| crystal | symmetry | system | functional | remark | binding energy of an extra hydrogen atom to the host lattice [eV] | relaxation volume of one H interstitial [Å³] |
|---|---|---|---|---|---|---|
| HfZrCN | P4/mmm, tetragonal | interstitial H atom (H_i) | DFT (r2SCAN) | in a cell of 16 atoms | -1.53 | 2.6 |